orthorhombic Nb6GaC4 in Cmcm | GGA-PBEsol | ρ(300 K) for 8 nm × 8 nm wire 54.6 μΩ·cm